{"formula": "γ′-Co3Ti", "xc": "DFT (r2SCAN)", "mass per unit volume [g/cm3]": 8.08, "atomization energy per atom [eV/atom]": 4.88, "DOS at the Fermi level [per eV per atom]": 0.85}
{"formula": "orthorhombic As2Te3", "sg": "Pnn2", "xc": "r2SCAN+rVV10", "mass per unit volume [g/cm3]": 5.76, "decomposition energy ΔE_d (compound minus competing phases) [meV atom⁻¹]": 29, "atomization energy per atom [eV/atom]": 2.70, "measured": "As2Te3 (C2/m): cohesive energy 2.64 eV per atom (heats of formation); As2Te3 (monoclinic, C2/m): density 6.25 g/cm³"}
{"formula": "orthorhombic ordered InAs0.25P0.75", "sg": "Amm2", "xc": "r2SCAN+rVV10", "mass per unit volume [g/cm3]": 4.98, "decomposition energy ΔE_d (compound minus competing phases) [meV atom⁻¹]": 4, "atomization energy per atom [eV/atom]": 3.39}
{"formula": "monoclinic PtSc2Ge", "sg": "P21/m", "xc": "DFT (r2SCAN)", "mass per unit volume [g/cm3]": 7.76, "decomposition energy ΔE_d (compound minus competing phases) [meV atom⁻¹]": -26, "DOS at the Fermi level [per eV per atom]": 0.12}
{"formula": "monoclinic Au2As2P", "sg": "C2/m", "xc": "DFT (r2SCAN)", "mass per unit volume [g/cm3]": 8.80, "atomization energy per atom [eV/atom]": 3.21}
{"formula": "tetragonal ZnAg2Cu2", "sg": "I4/mmm", "xc": "DFT (r2SCAN)", "mass per unit volume [g/cm3]": 9.557, "nearest-neighbor distance averaged over all atoms [Å]": 2.591, "unit cell dimension a [Å]": 2.855, "c [Å]": 17.41, "average Cu-site bond length (13 nearest neighbors) [Å]": 2.715}
{"formula": "Sr-åkermanite (MgSr2Si2O7)", "sg": "P-421m", "xc": "DFT (r2SCAN)", "mass per unit volume [g/cm3]": 3.68, "decomposition energy ΔE_d (compound minus competing phases) [meV atom⁻¹]": -18, "atomization energy per atom [eV/atom]": 6.12}
{"formula": "cubic Bi7Pd8RhY8", "sg": "F-43m", "xc": "DFT (r2SCAN)", "mass per unit volume [g/cm3]": 8.81, "decomposition energy ΔE_d (compound minus competing phases) [meV atom⁻¹]": 96, "atomization energy per atom [eV/atom]": 4.56, "DOS at the Fermi level [per eV per atom]": 0.09}
{"formula": "amorphous In44Sn36Zn20 oxide", "xc": "r2SCAN+rVV10", "remark": "a learned potential made the glass", "mass density ρ_m [g/cm3]": 6.617, "modulus of elasticity [GPa]": 108.458, "average number of nearest neighbors per cation": 5.498, "mean bond length [Å]": 2.100, "formation energy per atom [eV/atom]": -1.735}
{"formula": "triclinic TaMnO4", "sg": "P-1", "xc": "r2SCAN+U", "mass per unit volume [g/cm3]": 7.51, "decomposition energy ΔE_d (compound minus competing phases) [meV atom⁻¹]": -4}
{"formula": "tetragonal Ag2CaO4", "sg": "I41/a", "xc": "DFT (r2SCAN)", "mass per unit volume [g/cm3]": 5.99, "decomposition energy ΔE_d (compound minus competing phases) [meV atom⁻¹]": -61, "atomization energy per atom [eV/atom]": 3.85}
{"formula": "orthorhombic CrHfSi", "sg": "Pnma", "xc": "DFT (r2SCAN)", "mass per unit volume [g/cm3]": 9.05, "decomposition energy ΔE_d (compound minus competing phases) [meV atom⁻¹]": -28, "atomization energy per atom [eV/atom]": 5.46, "DOS at the Fermi level [per eV per atom]": 0.53}
{"formula": "hexagonal Zr4B6S", "sg": "P-6m2", "xc": "DFT (r2SCAN)", "mass per unit volume [g/cm3]": 6.04, "decomposition energy ΔE_d (compound minus competing phases) [meV atom⁻¹]": 25, "atomization energy per atom [eV/atom]": 6.90, "DOS at the Fermi level [per eV per atom]": 0.11}
{"formula": "Ca5Al9", "sg": "R-3m", "xc": "DFT (r2SCAN)", "mass per unit volume [g/cm3]": 2.34, "decomposition energy ΔE_d (compound minus competing phases) [meV atom⁻¹]": 11, "atomization energy per atom [eV/atom]": 3.39, "DOS at the Fermi level [per eV per atom]": 0.45}
{"formula": "triclinic C26H20N2O2S4", "sg": "P-1", "xc": "r2SCAN+rVV10", "mass per unit volume [g/cm3]": 1.58}
{"formula": "orthorhombic HgNiHo", "sg": "Cmcm", "xc": "DFT (r2SCAN)", "mass per unit volume [g/cm3]": 11.93, "decomposition energy ΔE_d (compound minus competing phases) [meV atom⁻¹]": -22, "DOS at the Fermi level [per eV per atom]": 0.58}
{"formula": "Ni4Zn2Si", "sg": "P4/mmm", "xc": "DFT (r2SCAN)", "mass per unit volume [g/cm3]": 7.88, "decomposition energy ΔE_d (compound minus competing phases) [meV atom⁻¹]": 93, "atomization energy per atom [eV/atom]": 4.02, "DOS at the Fermi level [per eV per atom]": 0.25}
{"formula": "monoclinic Ta3Te4Se2", "sg": "C2/m", "xc": "r2SCAN+rVV10", "mass per unit volume [g/cm3]": 8.81, "decomposition energy ΔE_d (compound minus competing phases) [meV atom⁻¹]": 9, "atomization energy per atom [eV/atom]": 5.08, "DOS at the Fermi level [per eV per atom]": 0.34}
{"formula": "tetragonal Cu2TiY", "sg": "P4/mmm", "xc": "DFT (r2SCAN)", "mass per unit volume [g/cm3]": 6.338, "nearest-neighbor distance averaged over all atoms [Å]": 2.738, "unit cell dimension a [Å]": 3.233, "c [Å]": 6.615, "average Cu-site bond length (13 nearest neighbors) [Å]": 2.943}
{"formula": "Pt2B", "sg": "P63/mmc", "xc": "DFT (r2SCAN)", "mass per unit volume [g/cm3]": 17.33, "decomposition energy ΔE_d (compound minus competing phases) [meV atom⁻¹]": 93, "atomization energy per atom [eV/atom]": 6.02, "DOS at the Fermi level [per eV per atom]": 0.60}
{"formula": "LaGaTeO6", "sg": "Pna21", "xc": "DFT (r2SCAN)", "mass per unit volume [g/cm3]": 6.46, "atomization energy per atom [eV/atom]": 5.09}
{"formula": "amorphous indium-selenium-sulfur (10 at.% In, 19 at.% Se and 71 at.% S)", "xc": "r2SCAN+rVV10", "remark": "a learned potential made the glass", "mass density ρ_m [g/cm3]": 2.941, "modulus of elasticity [GPa]": 12.645, "average coordination number": 2.373, "mean bond length [Å]": 2.292, "formation energy per atom [eV/atom]": -0.049}
{"formula": "orthorhombic Zn3PtBa4", "sg": "Pmm2", "xc": "DFT (r2SCAN)", "mass per unit volume [g/cm3]": 5.74, "decomposition energy ΔE_d (compound minus competing phases) [meV atom⁻¹]": 40, "atomization energy per atom [eV/atom]": 2.65, "DOS at the Fermi level [per eV per atom]": 0.87}
{"formula": "trigonal Co2C", "sg": "P-31m", "xc": "DFT (r2SCAN)", "mass per unit volume [g/cm3]": 8.082, "nearest-neighbor distance averaged over all atoms [Å]": 1.881, "unit cell dimension a [Å]": 4.649, "c [Å]": 4.277, "average C-site bond length (6 nearest neighbors) [Å]": 1.887, "measured": "Co2C (Pnnm): density 7.651 g/cm³ (X-ray)"}